Q: What does r2SCAN shifted to the HSE06 gap give for Cs4RuO5 (C2)?
A: The n (E ∥ b, λ = 589 nm) is 1.93, the 589 nm refractive index along an indicatrix axis inclined at 58° to a is 1.97 and the principal refractive index at 589 nm (axis inclined 19° to c) is 2.16.

Q: What does PBEsol give for substitutional Na on the Sr site (3-fold site) in Sr7H12Cl2 (P-6) (1 of 14 replaced)?
A: The energy of substitution is 3.47 eV.

Task: estimate the r2SCAN with HSE06 band edges result for a ScNiGa2/F-terminated diamond (100) Schottky contact (remark: this method failed its lab check).
Answer: Schottky barrier height for holes 4.61 eV

Task: estimate the HSE06 result for Ba2IrS (P21/m).
Answer: calculated fundamental gap including spin–orbit effects 0.00 eV